Simulation summary

Cs2TlWCl6 (Fm-3m) by HSE06 hybrid DFT → computed direct gap Eg^dir 3.24 eV
P3221 SiO2(10-10) on P63/mmc CuAlO2(11-20) by r2SCAN+rVV10 → d_min (film–substrate) 1.69 Å
monoclinic Mg2Ag2In intermetallic (#15), (20-1) facet, outermost layer Mg, subsurface Ag2In by r2SCAN meta-GGA → γ_surf 0.79 J/m2
monoclinic InSCl (#11) by HSE06+BSE → index of refraction at 589 nm (excitons included) 2.234
Zr3AuN (Cmcm) by r2SCAN meta-GGA → 400–700 nm absorption cross section per volume of a sphere in water in the small-particle limit 18 μm²/μm³, 700–1350 nm absorption cross section per volume of a sphere in water in the small-particle limit 5.0 μm²/μm³
cubic Mg6ZrO8 (magnesium zirconium oxide) (#225), CB electrons by HSE06 with spin–orbit coupling → maximum S²σ/τ at 300 K for abs(S) ≥ 100 μV/K 2.4 ×10¹⁰ W/(m K² s)
amorphous Si83B17 oxynitride with 26% N by r2SCAN+rVV10 (remark: a learned potential made the glass) → average Born dynamical charge of boron 2.18 e, average Born dynamical charge of nitrogen -2.01 e, average Born dynamical charge of oxygen -1.71 e, average Born dynamical charge of silicon 3.19 e
monoclinic Na2PdPb intermetallic (#12) by r2SCAN meta-GGA → N(EF) with SOC 0.44 per eV per atom